{"formula": "Ga3AlP2As2", "sg": "P3m1", "xc": "OFR2", "cell volume V [Å³]": 170.2, "number of atoms in the cell": 8, "volume per atom [Å³]": 21.27}
{"formula": "ClCsF", "sg": "I4/mmm", "xc": "r2SCAN", "cell volume V (Z = 4) [Å³]": 344.2}
{"formula": "GeScTe₃", "sg": "P2₁/m", "xc": "rVV10", "cell volume V [Å³]": 307.8, "number of formula units Z": 2}
{"formula": "rock-salt HfN", "sg": "Fm-3m", "xc": "LDA", "cell volume V (8 atoms) [Å³]": 89.16}